{"compound": "NiZnAsBr", "space_group": "P3m1, No. 156", "method": "r2SCAN+rVV10", "density [g/cm³]": 6.25, "energy above competing phases [meV/atom]": 186, "cohesive energy [eV/atom]": 3.16, "states at Fermi level [per eV per atom]": 0.21}
{"compound": "Hf32C31", "space_group": "Pm-3m", "method": "r2SCAN", "density [g/cm³]": 12.63, "cohesive energy [eV/atom]": 8.06, "states at Fermi level [per eV per atom]": 0.125}
{"compound": "Sn2GeO6", "space_group": "P42/mnm, No. 136", "method": "r2SCAN+rVV10", "density [g/cm³]": 6.77, "energy above competing phases [meV/atom]": 27, "cohesive energy [eV/atom]": 4.99}
{"compound": "VIr5", "space_group": "P4/mmm, No. 123", "method": "r2SCAN", "density [g/cm³]": 19.99, "energy above competing phases [meV/atom]": 29, "states at Fermi level [per eV per atom]": 0.80}
{"compound": "Ta9W", "space_group": "Cmme, No. 67", "method": "r2SCAN", "density [g/cm³]": 16.90, "energy above competing phases [meV/atom]": 26, "cohesive energy [eV/atom]": 7.96, "states at Fermi level [per eV per atom]": 1.10}
{"compound": "ZrWS5", "space_group": "P21/m", "method": "r2SCAN+rVV10", "density [g/cm³]": 5.01, "cohesive energy [eV/atom]": 5.33, "states at Fermi level [per eV per atom]": 0.104}
{"compound": "gamma-P3N5", "space_group": "Imm2", "expt.": "density 3.65 g/cm³ (γ)", "method": "r2SCAN", "density [g/cm³]": 3.61, "energy above competing phases [meV/atom]": 88, "cohesive energy [eV/atom]": 4.60}
{"compound": "KSb5O12", "space_group": "R3m", "method": "r2SCAN", "density [g/cm³]": 5.05, "energy above competing phases [meV/atom]": 43, "cohesive energy [eV/atom]": 4.15}
{"compound": "V7(PO4)6", "space_group": "P-1, No. 2", "method": "r2SCAN", "density [g/cm³]": 3.74, "energy above competing phases [meV/atom]": 23, "cohesive energy [eV/atom]": 5.78}
{"compound": "GeAsSe", "space_group": "C2/m", "expt.": "GeAsSe (orthorhombic): density 5.03 g/cm³ (calculated from X-ray cell)", "method": "rev-vdW-DF2", "density [g/cm³]": 5.02, "energy above competing phases [meV/atom]": 71}
{"compound": "Sr2Au4Sn3Bi", "space_group": "P-4m2", "method": "r2SCAN", "density [g/cm³]": 9.78}
{"compound": "In2N", "space_group": "P-4m2, No. 115", "method": "r2SCAN", "density [g/cm³]": 7.00, "energy above competing phases [meV/atom]": 83, "cohesive energy [eV/atom]": 3.18, "states at Fermi level [per eV per atom]": 0.21}
{"compound": "Sr2MnGe3(PO4)6", "space_group": "P1, No. 1", "method": "r2SCANh", "density [g/cm³]": 3.92, "energy above competing phases [meV/atom]": 30}
{"compound": "Be2NOF5", "space_group": "P3", "method": "r2SCAN+rVV10", "density [g/cm³]": 2.28, "energy above competing phases [meV/atom]": 23, "cohesive energy [eV/atom]": 4.70}
{"compound": "Bi2MnHfS6", "space_group": "C2/m, No. 12", "method": "r2SCAN", "density [g/cm³]": 6.29, "energy above competing phases [meV/atom]": 30, "cohesive energy [eV/atom]": 4.14}
{"compound": "Ca3SiS", "space_group": "Imma", "method": "HSE06", "density [g/cm³]": 2.106, "mean distance to the nearest neighbour [Å]": 2.777, "lattice constant a [Å]": 7.271, "lattice constant b [Å]": 10.77, "lattice constant c [Å]": 7.266, "mean distance from S to its 6 nearest neighbours [Å]": 2.751}
{"compound": "LuYO3", "space_group": "P63cm, No. 185", "method": "r2SCAN", "density [g/cm³]": 7.18, "energy above competing phases [meV/atom]": 64, "cohesive energy [eV/atom]": 7.20}
{"compound": "ScTiO3", "space_group": "R-3", "method": "r2SCAN+U", "density [g/cm³]": 4.17, "energy above competing phases [meV/atom]": 33}
{"compound": "Ni7GaAs2", "space_group": "I4/mmm, No. 139", "method": "PBEsol", "density [g/cm³]": 8.59, "energy above competing phases [meV/atom]": 33, "states at Fermi level [per eV per atom]": 0.36}
{"compound": "ordered WS0.5Te1.5", "space_group": "P-3m1, No. 164", "method": "r2SCAN+rVV10", "density [g/cm³]": 9.180, "mean distance to the nearest neighbour [Å]": 2.625, "lattice constant a [Å]": 3.438, "lattice constant c [Å]": 27.65, "mean distance from the W site to its 6 nearest neighbours [Å]": 2.647}
{"compound": "amorphous Hf40Zr40Y20 oxynitride with 19% N", "method": "r2SCAN+rVV10", "remark": "a learned potential made the glass", "density [g/cm³]": 7.196, "Young's modulus [GPa]": 132.341, "mean coordination of the cations": 6.252, "mean bond length [Å]": 2.176, "formation energy [eV/atom]": -3.313}
{"compound": "amorphous Sb16Ge8Te76", "method": "r2SCAN+rVV10", "remark": "a learned potential made the glass", "density [g/cm³]": 5.763, "Young's modulus [GPa]": 21.297, "mean coordination": 2.568, "mean bond length [Å]": 2.837, "formation energy [eV/atom]": 0.053}
{"compound": "La8Zn7C8Sb", "space_group": "Cm, No. 8", "method": "r2SCAN", "density [g/cm³]": 5.98, "energy above competing phases [meV/atom]": 39, "cohesive energy [eV/atom]": 4.80, "states at Fermi level [per eV per atom]": 0.64}
{"compound": "Pt4Ge", "space_group": "I4/mmm, No. 139", "method": "PBEsol", "density [g/cm³]": 17.84, "states at Fermi level [per eV per atom]": 0.56}